First-principles data

Q: What does PBEsol give for AgCdSbS4 (No. 5) (C2 order) (remark: doubtful)?
A: The direction-averaged hole mass mh (harmonic mean) is 1.841 m0.

Q: What does r2SCAN give for CaSi2 (calcium disilicide) (No. 141)?
A: The volumetric mass density is 2.61 g/cm³, the cohesive energy Ec is 4.21 eV/atom and the density of states at the Fermi energy is 0.252 per eV per atom.
When it is measured, the density is 2.58 g/cm³ (α-ThSi2 type, high-pressure high-temperature synthesised form, X-ray diffraction).